Computed values

At the DFT (r2SCAN) level, Ti7TaN8 (Fm-3m) shows a Drude plasma frequency of 7.8 eV, a root-mean-square Fermi velocity of 0.74 ×10⁶ m/s, a logarithmic average phonon frequency ω_log of 29 meV, a coupling-weighted RMS phonon energy of 37 meV, a λ⟨ω²⟩ of 1300 meV² and a median phonon energy weighted by α²F(ω)/ω of 25 meV. According to r²SCAN+U and HSE06, YBi2NiO6 (R3) (remark: signs depend on the cell's orientation) has a piezoelectric modulus e11 of -1.48 C m⁻², a piezoelectric modulus e14 of -0.96 C m⁻², a piezoelectric modulus e15 of -0.76 C m⁻², a piezoelectric modulus e22 of -0.84 C m⁻², a piezoelectric modulus e31 of -1.53 C m⁻² and a piezoelectric modulus e33 of -0.19 C m⁻². At the DFT (r2SCAN) level, the (110) facet of thortveitite (Sc2Si2O7) (C2/m) shows an E_vac − E_VBM of 7.48 eV. At the derived from HSE06, and from the study of self-trapping (r²SCAN, with the carrier's self-interaction removed), with any spin-orbit correction level, Pb4Hf3TiO12 (Pm) shows a calculated self-trapped electron level above the VBM (any SOC correction included in the gap) of 2.15 eV. At the r²SCAN+rVV10 level, Ba3SrCa2S6 (C2/m) shows an energy separation between the two highest valence bands of 0.00 eV. At the DFT (r2SCAN) level, AcRhH6 (R-3m) shows a conduction-band density-of-states effective mass of 1.9 m0, an effective density of states for electrons at T = 300 K of 6.4e+19 cm⁻³, an energy separation between the two lowest conduction bands of 3.02 eV, a hole effective mass mh* of 0.69 m0, a m*_DOS,h of 1.2 m0 and an effective density of states in the valence band at 300 K of 3.4e+19 cm⁻³. At the r²SCAN+rVV10 level, Ag2Cu(SeO3)2 (C2/m) shows a K0 of 42 GPa. According to hybrid DFT (HSE06), CsTaO3 (R-3) (temperature: 300) has a HSE06 lattice thermal conductivity κ_lat in the c direction at 300 K from the phonon Boltzmann equation of 0.62 W/m-K. According to DFT (r2SCAN), a (010)-oriented La2Ag3Ga surface (Pmm2) (top layer half a layer of LaAg2, then LaAgGa) has a surface formation energy of 1.18 J/m2. At the r²SCAN+rVV10 level, a (010)-oriented Ga2AlAsTe3 surface (Cm) (top layer Ga2AlAsTe3, then Ga2AlAsTe3, from the bulk band edges) shows a conduction band minimum below the vacuum level of 4.19 eV. According to r²SCAN+rVV10, a (010)-oriented Cu2GeTe3 surface (Imm2) (top layer CuTe, then GeTe) has a surface formation energy of 0.47 J/m2. At the hybrid DFT (HSE06) level, F on O's site next to N on O's site in beta-Ga2O3 (C2/m) (remark: F_O–N_O(+4) may not be converged) shows an Eb (F_O[+] + N_O[3+] ⇌ (F_O-N_O)[4+], > 0 is attractive) of -1.15 eV. According to HISS, a (110)-oriented KHSeO3 surface (P-1) (10.0 Å thin film) has a calculated Eg (direct) of 6.346 eV. According to DFT (r2SCAN), CsLaTe3O8 (P-1) has an EFG Vzz (Cs) of -7.88 ×10²¹ V/m², an EFG asymmetry parameter η at the Cs site of 0.07, a magnitude of the Cs quadrupole coupling constant of 0.653 MHz and a highest-frequency Cs NQR line of 0.140 MHz. At the r²SCAN + spin-orbit coupling level, hole carriers in Ge2Ta2O7 (Cmc21) shows a thermopower S with 1e+18 carriers/cm³ at 600 K of 684 uV/K, a thermopower S with 1e+19 carriers/cm³ at 600 K of 486 uV/K, a thermopower S with 1e+20 carriers/cm³ at 600 K of 291 uV/K and a thermopower S with 1e+21 carriers/cm³ at 600 K of 132 uV/K. At the GFN1-xTB (tight binding) level, AgCu2I4 (P-42m) (remark: without LO-TO splitting) shows a top zone-centre optical mode of 190 cm⁻¹.